Computed values

According to DFT (PBEsol), trigonal CuGaSSe(11-20) (P3m1) (5.8 Å film) has an average nearest-neighbor distance of 2.311 Å, a slab thickness d between the centres of the outermost atoms of 4.597 Å and a shortest interatomic contact of 2.264 Å. According to DFT (r2SCAN), rhombohedral AgO<sub>2</sub>Rh (R-3m) (on the lattice of NaRhO2) has an average nearest-neighbor distance of 2.131 Å and a mean Ag-site bond distance (CN = 6) of 2.401 Å. According to DFT (PBEsol), gamma-AlTi (P4/mmm) (-2.4% uniaxial strain along [110], other dimensions held) has an average nearest-neighbor distance of 2.764 Å, a minimum first-shell coordination distance d<sub>min</sub> of Ti of 2.764 Å and a largest Ti–ligand distance in the first coordination shell of 2.824 Å. According to DFT (r2SCAN), tetragonal Ge<sub>2</sub>LaPd<sub>2</sub>(100) (I4/mmm) (4.3 Å film) has an average nearest-neighbor distance of 2.559 Å, a slab thickness d between the centres of the outermost atoms of 2.646 Å and a shortest interatomic contact of 2.489 Å. According to DFT (PBEsol), trigonal CaGeHSc (P3m1) (on the lattice of CaGaGeH) has an average nearest-neighbor distance of 2.226 Å and an avg. 1NN shell distance (Sc site) of 2.038 Å. At the DFT (PBEsol) level, the (111) surface of Cs2SnI6 (Fm-3m) (20.0 Å film) shows an average nearest-neighbor distance of 3.119 Å, a slab thickness d between the centres of the outermost atoms of 16.64 Å and a shortest interatomic contact of 2.856 Å. According to DFT (PBE), the (110) surface of Cs2CaZnBr6 (Fm-3m) (15.7 Å film) has an average nearest-neighbor distance of 2.839 Å, a slab thickness d between the centres of the outermost atoms of 16.50 Å and a shortest interatomic contact of 2.274 Å. According to DFT (PBEsol), hcp Hf (P63/mmc) (+3% shear strain between [0001] and [11-20]) has an average nearest-neighbor distance of 3.056 Å, a minimum first-shell coordination distance d<sub>min</sub> of Hf of 3.056 Å and a largest Hf–ligand distance in the first coordination shell of 3.160 Å. According to DFT (PBE), orthorhombic HfN<sub>4</sub>VZr<sub>2</sub> (Pmm2) (+2.4% uniaxial strain along [010], other dimensions held) has an average nearest-neighbor distance of 2.214 Å, a minimum first-shell coordination distance d<sub>min</sub> of Hf of 2.186 Å and a largest Hf–ligand distance in the first coordination shell of 2.312 Å. According to DFT (r2SCAN), Zr2VCN2 (P3m1) (on the lattice of Ti2VCN2) has an average nearest-neighbor distance of 2.079 Å and a mean Zr-site bond distance (CN = 6) of 2.154 Å. According to DFT (PBEsol), monoclinic ordered Ta<sub>0.5</sub>Nb<sub>0.5</sub>W (P2/m) (-3% uniaxial strain along [100], other dimensions held) has an average nearest-neighbor distance of 2.696 Å, a minimum first-shell coordination distance d<sub>min</sub> of Ta of 2.696 Å and a largest Ta–ligand distance in the first coordination shell of 2.768 Å. According to DFT (PBEsol), the (001) surface of rock-salt CsCl (Fm-3m) (3.4 Å film) has an average nearest-neighbor distance of 3.444 Å, a slab thickness d between the centres of the outermost atoms of 0.000 Å and a shortest interatomic contact of 3.444 Å. At the PBE+D3(BJ) level, a two-dimensional crystal of monoclinic NbPdSe<sub>6</sub>Ta (Cm) (1 layer) shows an average nearest-neighbor distance of 2.533 Å, a distance between the outermost atomic planes of 3.948 Å, an a-axis length of 3.350 Å and a b of 18.80 Å. At the DFT (PBEsol) level, GaAl2P2Sb (Cm) (on the lattice of GaAl2P2As) shows an average nearest-neighbor distance of 2.348 Å and a mean Sb-site bond distance (CN = 4) of 2.562 Å. At the DFT (PBEsol) level, tetragonal ordered Sc<sub>0.5</sub>Al<sub>0.5</sub>N (P4/mmm) (-1.5% uniaxial strain along [110], other dimensions held) shows an average nearest-neighbor distance of 2.113 Å, a minimum first-shell coordination distance d<sub>min</sub> of Sc of 2.113 Å and a largest Sc–ligand distance in the first coordination shell of 2.155 Å. According to DFT (PBEsol), TaHfC2 (P4/mmm) (on the lattice of TaNbC2) has an average nearest-neighbor distance of 2.221 Å and a mean Hf-site bond distance (CN = 6) of 2.223 Å. At the DFT (PBEsol) level, PtSb (P63/mmc) (on the lattice of NiSb) shows an average nearest-neighbor distance of 2.564 Å and a mean Pt-site bond distance (CN = 8) of 2.578 Å. At the DFT (PBEsol) level, CdHgZn2Te4 (R3m) (+2.25% biaxial strain in the (0001) plane, other dimensions held) shows an average nearest-neighbor distance of 2.723 Å, a minimum first-shell coordination distance d<sub>min</sub> of Cd of 2.813 Å and a largest Cd–ligand distance in the first coordination shell of 2.835 Å. According to DFT (PBEsol), the (100) surface of LaBiOSe2 (P4/nmm) (4.1 Å film) has an average nearest-neighbor distance of 2.486 Å, a slab thickness d between the centres of the outermost atoms of 4.824 Å and a shortest interatomic contact of 2.267 Å. According to DFT (PBE), a (11-20)-oriented film of AgCo (about 8 Å thick ({110} on the underlying cubic axes), with Rh for the outermost Ag) has an average nearest-neighbor distance of 2.503 Å, a distance between the outermost atomic planes of 6.694 Å and a minimum distance d<sub>min</sub> from a substitution site to any atom in the rest of the slab of 2.642 Å. According to DFT (PBEsol), tetragonal CaGe<sub>2</sub>Rh<sub>2</sub> (I4/mmm) (on the lattice of CaRh2Si2) has an average nearest-neighbor distance of 2.535 Å and a mean Ge-site bond distance (CN = 5) of 2.401 Å. At the DFT (PBEsol) level, trigonal CHf<sub>2</sub>O (P-3m1) (on the lattice of Hf2CN) shows an average nearest-neighbor distance of 2.257 Å and a mean O-site bond distance (CN = 6) of 2.338 Å. According to DFT (PBEsol), orthorhombic GaSbTi(100) (Fdd2) (7.9 Å film) has an average nearest-neighbor distance of 2.670 Å, a slab thickness d between the centres of the outermost atoms of 6.965 Å and a shortest interatomic contact of 2.614 Å. According to DFT (PBEsol), cubic HfRu (Pm-3m) (on the lattice of TiRu) has an average nearest-neighbor distance of 2.638 Å and a mean Hf-site bond distance (CN = 8) of 2.638 Å. According to DFT (r2SCAN), tetragonal BaO<sub>2</sub> (+3% shear strain between [110] and [001]) has an average nearest-neighbor distance of 1.889 Å and a largest Ba–ligand distance in the first coordination shell of 2.797 Å. According to DFT (PBEsol), Rb2NaInF6 (Fm-3m) (on the lattice of Cs2NaInF6) has an average nearest-neighbor distance of 2.327 Å and a mean Rb-site bond distance (CN = 12) of 3.139 Å. According to DFT (PBEsol), cubic AuNb<sub>3</sub> (Pm-3n) (on the lattice of Nb3Ga) has an average nearest-neighbor distance of 2.636 Å and a mean Au-site bond distance (CN = 12) of 2.863 Å. According to DFT (PBEsol), rhombohedral BGaO<sub>3</sub> (R-3c) (on the lattice of InBO3) has an average nearest-neighbor distance of 1.562 Å and a mean Ga-site bond distance (CN = 6) of 2.157 Å. According to DFT (r2SCAN), hexagonal Tl (P6<sub>3</sub>/mmc) has an average nearest-neighbor distance of 3.427 Å, an a-axis length of 3.571 Å, a c lattice constant of 5.476 Å and a mean Tl-site bond distance (CN = 12) of 3.499 Å. When Tl (P63/mmc) is measured, a = 3.457, c = 5.525 Å (hcp, 291 K, 99.995% pure). According to DFT (PBEsol), orthorhombic IrNb (Pmma) (on the lattice of WIr) has an average nearest-neighbor distance of 2.685 Å and a mean Nb-site bond distance (CN = 12) of 2.755 Å. According to DFT (PBEsol), monoclinic GeSi<sub>5</sub>W<sub>3</sub>(001) (C2) (6.6 Å film) has an average nearest-neighbor distance of 2.521 Å, a slab thickness d between the centres of the outermost atoms of 4.688 Å and a shortest interatomic contact of 2.449 Å. According to DFT (r2SCAN), monoclinic O<sub>5</sub>TaV (P2<sub>1</sub>/m) (-3% uniaxial strain along [100], other dimensions held) has an average nearest-neighbor distance of 1.806 Å, a minimum first-shell coordination distance d<sub>min</sub> of Ta of 1.898 Å and a largest Ta–ligand distance in the first coordination shell of 2.233 Å.